Ba2ScPaS6 (space group P21/c) was studied in HSE06 hybrid DFT, where its calculated bandgap equals 2.9 eV.
Within r2SCAN meta-GGA, TiNbGe (space group Pmmn, No. 59) is found to have a calculated bandgap of 0.0 eV.
Within HSE06 hybrid DFT, Cd5HgSe4Te2 (space group P3m1) is found to have a calculated bandgap of 0.6 eV.
Within HSE06 hybrid DFT, C10H16N8O3 (space group I41) is found to have a calculated bandgap of 4.2 eV.